We ran r2SCAN on the AlGaN2(0001)/RhIn interface and found that its interfacial energy γ is 1.88 J/m^2. When InGeCl3 in R3c, no. 161 is calculated with r2SCAN, the bulk modulus B is 6 GPa.